DFT results

Formula & Space group & Method & Result \\
\hline
Re2SbO6 & C2/c & r²SCAN & N(E_F) including spin-orbit coupling 0.27 per eV per atom \\
Ti₃PtN & I4/mcm & r²SCAN & N(E_F) including spin-orbit coupling 0.49 per eV per atom; binding energy per atom relative to free atoms (SOC included) 6.14 eV/atom \\
Ni₁₄IrZn & Amm2 & r²SCAN & N(E_F) including spin-orbit coupling 1.13 per eV per atom; binding energy per atom relative to free atoms (SOC included) 4.49 eV/atom \\
Sr₂Pd₄BiSb₃ & P4̄m2 & r²SCAN & N(E_F) including spin-orbit coupling 0.41 per eV per atom \\
Mg₅Ag₄Au & P4/mmm & r²SCAN & N(E_F) including spin-orbit coupling 0.27 per eV per atom \\
MnPd2Au6 & C2/m & r²SCAN & N(E_F) including spin-orbit coupling 0.29 per eV per atom \\
TaFeNiRh & Pmmm & r²SCAN & N(E_F) including spin-orbit coupling 0.34 per eV per atom; binding energy per atom relative to free atoms (SOC included) 5.81 eV/atom \\
Sc₃Sb & Pmmn & r²SCAN & N(E_F) including spin-orbit coupling 0.60 per eV per atom \\
Ni₂IrPd & Pmmm & r²SCAN & N(E_F) including spin-orbit coupling 0.93 per eV per atom \\
Sr₂Pd₃Au & R3̄m & r²SCAN & N(E_F) including spin-orbit coupling 0.42 per eV per atom \\
Sc₈PtSn₂ & C2/m & r²SCAN & N(E_F) including spin-orbit coupling 0.67 per eV per atom \\
La₄CoInSn & Cmcm & r²SCAN & N(E_F) including spin-orbit coupling 0.76 per eV per atom \\